r2SCAN+D3(BJ) predicts that VSn$_{2}$Se$_{6}$ in C2/m (uniaxially strained by +2% along [010]) has a maximum first-shell V–neighbour separation r$_{max}$ of 2.577 Å and a mean transverse strain ε$_{trans}$ of -0.677 %. DFT (r2SCAN) predicts that the (11-21) surface of BaNiP in P63/mmc (no spin) has a work function Φ of 2.23 eV. DFT (r2SCAN) predicts that Ba2CaO3 in P-3m1 has a cell volume per atom of 18.6 A^3/atom. DFT (r2SCAN) predicts that the (211) surface plane of La$_{4}$Rh$_{3}$ in I$\bar{4}$3d (outermost layer La, subsurface Rh) has a work function Φ of 2.48 eV. r2SCAN+U gives spinel zinc ferrite (remark: in its own antiferromagnetic order) a net magnetization of 0.00 μ_B/atom. the study of adsorption in the RPA (on RPBE's orbitals and r2SCAN's structures) gives the (110) surface plane of NiPdSi$_{2}$ in Pmc2$_{1}$ (sites: 1) an adsorption energy of H$_{2}$O in the random phase approximation of -0.44 eV, an adsorption energy of NH$_{3}$ in the random phase approximation of -0.97 eV and a random-phase approximation (RPA) relative adsorption energy ΔE$_{ad}$(H$_{2}$O) − ΔE$_{ad}$(NH$_{3}$) of 0.53 eV. hybrid DFT (HSE06) gives a ruthenium monovacancy in RuPSe in P2$_{1}$/c (remark: further charges may be stable) an ε(+/0) − E$_{v}$ of 0.27 eV, an E$_{c}$ − ε(+/0) of 0.55 eV, an ε(0/-) − E$_{v}$ of 0.55 eV, an E$_{c}$ − ε(0/-) of 0.26 eV, an ε(-/2-) − E$_{v}$ of 0.62 eV and an E$_{c}$ − ε(-/2-) of 0.20 eV. r2SCAN+rVV10 predicts that BaLa2Te4 in Pnma has a B/G of 1.96, a longitudinal wave speed c$_{L}$ of 3.33 km/s, a shear-wave speed c$_{s}$ of 1.84 km/s, a mean sound velocity v$_{m}$ of 2.05 km/s, a Debye characteristic temperature of 182 K and a minimum lattice thermal conductivity κ$_{min}$ of 0.35 W/mK. DD-r2SCANH with spin-orbit coupling gives SnTeS in P2$_{1}$/c a DD-r²SCANH E$_{g}$(min. direct) − E$_{g}$(fundamental) of 0.23 eV. r2SCAN+U+rVV10 and HSE06 gives C$_{4}$H$_{12}$Cu$_{3}$Mo$_{2}$N$_{2}$O$_{10}$ in P$\bar{1}$ a highest LO frequency of the IR-active modes of 3569 1/cm. hybrid DFT (HSE06) predicts that K$_{5}$WO$_{6}$ in C2/m has a theoretical minimum direct energy gap of 0.74 eV. r2SCAN+rVV10 gives Pb$_{2}$MgO$_{2}$Cl$_{2}$ in C2/m a m$_{e}$* of 0.44 m₀.